{"compound": "B₂Ba₃O₆", "space_group": "R3̄c, rhombohedral", "system": "(0001) face, BO₃-terminated, with 3 Ba beneath", "method": "DFT (r2SCAN)", "Δz of surface O (positive away from the slab center) [Å]": -0.25, "Δz of surface B (positive away from the slab center) [Å]": -0.25}
{"compound": "Dy₂O₂S", "space_group": "P3̄m1, trigonal", "method": "DFT (r2SCAN)", "remark": "without LO-TO splitting", "highest optical phonon frequency at Γ [cm-1]": 475}
{"compound": "Y3NiGa3Sn2", "space_group": "P-62m", "system": "(10-10) surface, 6.2 Å film", "method": "DFT (PBEsol)", "surface energy γ [J/m2]": 0.97}
{"compound": "amorphous Ge₂₀Sb₁₃Te₆₇", "method": "r2SCAN+rVV10", "remark": "a learned potential made the glass; this method failed its lab check; its conductivities tend to be low", "vibrational thermal conductivity at 100 K in the Allen–Feldman model [W/(m·K)]": 0.147, "vibrational thermal conductivity at 150 K in the Allen–Feldman model [W/(m·K)]": 0.153, "vibrational thermal conductivity at 200 K in the Allen–Feldman model [W/(m·K)]": 0.155, "vibrational thermal conductivity at 250 K in the Allen–Feldman model [W/(m·K)]": 0.156, "vibrational thermal conductivity at 400 K in the Allen–Feldman model [W/(m·K)]": 0.157, "vibrational thermal conductivity at 500 K in the Allen–Feldman model [W/(m·K)]": 0.157}
{"compound": "Ni8Pt2Zn", "space_group": "C2/m", "method": "DFT (r2SCAN)", "Ni 3d PDOS at EF (states/eV/Ni atom)": 1.00, "Pt 5d PDOS at EF (states/eV/Pt atom)": 0.54, "Zn 3d PDOS at EF (states/eV/Zn atom)": 0.014}
{"compound": "S₃SiTl₂", "space_group": "P1̄, triclinic", "system": "valence-band holes", "method": "r2SCAN + SOC", "300 K Seebeck coefficient when doped to 1e+18 carriers per cubic centimeter [μV/K]": 603, "300 K Seebeck coefficient when doped to 1e+19 carriers per cubic centimeter [μV/K]": 405, "300 K Seebeck coefficient when doped to 1e+20 carriers per cubic centimeter [μV/K]": 214, "300 K Seebeck coefficient when doped to 1e+21 carriers per cubic centimeter [μV/K]": 60}
{"compound": "Fe₃TaV₂", "space_group": "P4/mmm, tetragonal", "method": "DFT (r2SCAN)", "shear modulus G [GPa]": 85.6, "Young's modulus (Y) [GPa]": 213, "Poisson coefficient": 0.24, "D_calc [g cm⁻³]": 9.44, "bulk modulus −V(∂P/∂V) [GPa]": 139, "elastic anisotropy (universal index)": 0.01}
{"compound": "La₂S₅SnZn", "space_group": "Cmc2₁, orthorhombic", "method": "DFT (r2SCAN)", "occupied Sn 5s band centre relative to the VBM [eV]": -5.15, "5p orbital population per Sn atom (occupied states)": 1.6, "3p orbital population per S atom (occupied states)": 4.7, "occupied S 3p band centre relative to the VBM [eV]": -3.05}